r2SCAN run on Ca3Mg2Zn9 (space group Immm) finished: highest Γ-point phonon frequency without LO–TO splitting = 266 cm^-1, lowest optic-mode frequency ω_opt,min = 64 cm^-1, frequency of Ca vibrating in phase with its periodic images = 166.5 cm^-1
r2SCAN run on CaAg2Ge2 (space group No. 139) finished: highest Γ-point phonon frequency without LO–TO splitting = 262 cm^-1
r2SCAN run on La3Lu5Pd4 (space group P4/mmm) finished: highest Γ-point phonon frequency without LO–TO splitting = 136 cm^-1, lowest optic-mode frequency ω_opt,min = 22 cm^-1, frequency of La vibrating in phase with its periodic images = 54 cm^-1
r2SCAN run on Ca2Cu15Zn2 (space group No. 166) finished: highest Γ-point phonon frequency without LO–TO splitting = 280 cm^-1, lowest optic-mode frequency ω_opt,min = 61 cm^-1, frequency of Ca vibrating in phase with its periodic images = 173.4 cm^-1